Simulation summary

Q: What does DFT-r2SCAN give for MnCr₃O₆ (space group P2₁)?
A: The net moment m per formula unit is 0.00 μ_B.